Simulation summary

We ran r2SCAN meta-GGA on stumpflite (PtSb) and found that its shear modulus is 33 GPa and its Young's modulus is 92 GPa.

When PbZnS4C4N4 (space group C2, No. 5) is calculated with r2SCAN meta-GGA, the electronic permittivity is 3.44, the lowest optical vibration at Γ is 29 cm⁻¹ and the highest vibration at Γ, with the longitudinal shift is 2210 cm⁻¹.